Computed values

Crystal & Space group & System & observed & Method & Remark & Result \\
\hline
Ag2 Ce1 Rb2 S4 & C2/m, #12 & - & - & r²SCAN+rVV10 & - & formation energy -1.31 eV per atom \\
Sr2NiAgP2 & P-6m2 & - & - & r²SCAN & - & volume 21.7 Å³ per atom \\
Cu2 Hf1 S3 & P2_1/m, #11 & - & - & r²SCAN + SOC & The undoped crystal's own electrons and holes change the coefficient by 10 μV/K or more up to 10¹⁸ per cm³ at 600 K and up to 10¹⁹ at 900 K, and the second set's often at heavier doping and lower temperature too. Those values hang on the gap, and on giving electrons and holes the same relaxation time. r2SCAN usually makes a gap too narrow & undoped conductivity over relaxation time (best conducting, 600 K) 0.020 ×10¹⁸ per Ω m s; undoped conductivity over relaxation time (best conducting, 900 K) 0.33 ×10¹⁸ per Ω m s; undoped conductivity over relaxation time (second, 600 K) 0.0045 ×10¹⁸ per Ω m s; undoped conductivity over relaxation time (second, 900 K) 0.063 ×10¹⁸ per Ω m s; undoped conductivity over relaxation time (third, 600 K) 0.0019 ×10¹⁸ per Ω m s; undoped conductivity over relaxation time (third, 900 K) 0.035 ×10¹⁸ per Ω m s \\
Al7 Co5 Sc6 & P6_3/mcm, #193 & - & - & r²SCAN & - & mean Bader charge (Sc) 1.46 e; mean Bader charge (Co) -2.44 e; mean Bader charge (Al) 0.49 e \\
Na2SiSeO6 & R3 & on the lattice of Na2SiTeO6 & - & GGA-PBEsol & - & static dielectric constant 9.9 \\
Pd5 Sc1 Sn1 & P4/mmm, #123 & (113) surface & - & r²SCAN & - & work function 4.54 eV \\
copper tantalum telluride & P-43m, #215 & - & - & r²SCAN & - & formation energy -0.33 eV per atom \\
In1 S4 Sr2 & P-1, #2 & - & - & r²SCAN+rVV10 & - & energy above hull 34 meV/atom; cohesive energy 4.37 eV/atom; density 3.95 g/cm³ \\
Cl8 Co2 Sn1 Tl1 & R-3, #148 & - & - & r²SCAN+U+rVV10 & - & energy above hull 130 meV/atom; density 3.93 g/cm³; formation energy with spin-orbit coupling -0.987 eV/atom \\
La4O4Te3 & Amm2 & - & - & r²SCAN & - & electron density of states mass 0.84 m_e; effective density of conduction states at 300 K 1.9e+19 per cm³; distance to the next conduction band 0.78 eV; hole mass 0.32 m_e; hole density of states mass 3.6 m_e; effective density of valence states at 300 K 1.7e+20 per cm³ \\
Nb5 Ta4 Zr1 & P4/mmm, #123 & (101) surface, TaNb termination above TaNb and ZrNb & - & r²SCAN & - & outer atoms move out from slab middle (Nb) -0.18 Å; outer atoms move out from slab middle (Ta) -0.30 Å \\
Ba1 Cr2 La2 O9 Ti1 & Cmmm, #65 & - & - & r²SCAN+U & - & magnetic moment 0.00 μB per atom \\
MnPdNi3 & C2 & - & - & r²SCAN & - & computed band gap 0.00 eV \\
YAlO3 & Pmc21 & - & YAlO3 (orthorhombic, Pnma): static permittivity = 16 (at 1 MHz) & r²SCAN & - & static dielectric constant 13.4 \\
In2 Pd3 Sn1 Y3 & Amm2, #38 & - & - & r²SCAN & - & elastic constant (C44) 45.9 GPa; elastic constant (C55) 53.9 GPa; elastic constant (C66) 51.6 GPa \\
C3 U1 Y2 & C2/m, #12 & - & - & HSE & - & computed band gap 0.46 eV \\
C10H16MoN6 & P-1, #2 & - & - & r²SCAN+rVV10 & - & energy above hull 215 meV/atom; cohesive energy 4.59 eV/atom; density 1.89 g/cm³ \\
Ag1 Sr2 & Pnnm, #58 & at 2 GPa & - & AM05 & - & density of states within about 0.2 eV of the Fermi level 0.655 states/eV per atom \\
Al2 C3 N6 & R-3c, #167 & S at the N position (S_N) & - & r²SCAN with HSE06 band edges & - & emission width at 300 K (hole capture at charge -1) 0.73 eV \\
Co2B(211) (I4/mcm) deposited on CrB4(001) (Pnnm) & - & - & - & r²SCAN+rVV10 & - & work of separation 4.64 J/m²; shortest distance across 1.75 Å; contact potential 0.23 eV \\
Y3Pd4In4 & Immm & - & - & r²SCAN & - & field gradient Vzz (In) -9.62 ×10²¹ V/m²; field gradient's asymmetry (In) 0.26; quadrupole coupling size (In) 180 MHz; highest NQR line (In) 29.8 MHz \\
Ga3 Na1 Te5 & R32, #155 & - & - & r²SCAN+rVV10 & - & energy above hull 0.0 meV/atom; cohesive energy 3.09 eV/atom; density 5.25 g/cm³; formation energy with spin-orbit coupling -0.554 eV/atom \\
Ag6 Au1 Zn5 & Immm, #71 & - & - & r²SCAN & - & colour CIELAB (L*) 88; colour CIELAB (a*) 4; colour CIELAB (b*) 4; colour CIELAB (C*) 6 \\
Pd1 Pt1 Ta6 & Pm-3, #200 & - & - & HSE03 & - & density of states within about 0.2 eV of the Fermi level 0.844 states/eV per atom \\